Simulation summary

formula & space group & theory & result \\
\hline
NiRu4V3 & I4/mmm & SevenNet-l3i5 (machine-learned potential) & volume of the unit cell 213.7 Å³; number of atoms in the cell 16; volume per atom 13.36 Å³ \\
cristobalite-type BPO4 & I-4 & vdW-DF-cx & conventional cell volume (12 atoms) 125.5 Å³ \\
SrZr4SbN2 & Cmcm & r²SCAN & volume of the unit cell 644.5 Å³; number of atoms in the cell 32; volume per atom 20.14 Å³ \\
LuOI & R-3m & r2SCAN+rVV10 & cell volume V (hexagonal axes, Z = 6) 399.6 Å³ \\